{"compound": "half-Heusler IrTiAs", "method": "HSE06", "cell volume (12 atoms) [Å³]": 202.9}
{"compound": "wolframite-type WMnO₄", "method": "BEEF-vdW", "unit-cell volume (Z = 2) [Å³]": 143.2}
{"compound": "perovskite VMnO₃", "space_group": "No. 62", "method": "HSE06", "unit cell volume (20 atoms) [Å³]": 198.2, "volume per atom [Å³]": 9.910}
{"compound": "PdAu2CdZn4", "space_group": "R-3m", "method": "PBEsol", "cell volume V (hexagonal axes) [Å³]": 367.6, "number of formula units Z": 3}
{"compound": "Cd₆P₃As", "space_group": "No. 166", "method": "PET-OMAD-S (machine-learned potential)", "unit cell volume (hexagonal axes) [Å³]": 711.7, "number of formula units Z": 3, "volume per atom [Å³]": 23.72}
{"compound": "stannite SnHgCu₂Se₄", "space_group": "No. 121", "method": "PBE", "unit-cell volume [Å³]": 410.0, "number of atoms in the cell": 16}
{"compound": "Ga₂CuTe₄", "space_group": "No. 40", "method": "r2SCAN", "unit cell volume [Å³]": 823.1, "number of atoms in the cell": 28}
{"compound": "Ca2Ga3", "space_group": "Immm", "method": "PBEsol", "unit cell volume [Å³]": 224.6, "number of formula units Z": 2}
{"compound": "CdMnOF2", "space_group": "Cmcm", "method": "r²SCAN+U", "unit cell volume [Å³]": 246.6, "number of formula units Z": 4}
{"compound": "Ca2LaTaO6", "space_group": "R-3", "method": "PBEsol", "unit cell volume (hexagonal axes, Z = 3) [Å³]": 428.2}
{"compound": "Zr₅C₂N₃", "space_group": "No. 12", "method": "revPBE", "volume of the conventional unit cell [Å³]": 253.7, "number of atoms in the cell": 20}
{"compound": "TiBaO₃", "space_group": "No. 38", "method": "HSE06", "cell volume (Z = 2) [Å³]": 129.4}